First-principles data

| Crystal | Symmetry | Method | Energy above the ground-state hull [meV/atom] | Cohesive energy [eV/atom] | Density of states at the Fermi energy [per eV per atom] | Sommerfeld parameter γ from the bare DOS at EF [mJ/(mol K²)] | Theoretical density [g cm⁻³] | ΔHf (incl. SOC) [eV/atom] |
|---|---|---|---|---|---|---|---|---|
| ZrTaGaC | P-6m2 | r2SCAN | 46 | 6.74 | 0.34 | 3.24 | 9.55 | -0.715 |